We ran PBEsol+D3(BJ) on MgCdHgTe$_{3}$ (C222$_{1}$) and found that its theoretical band gap is 0.90 eV.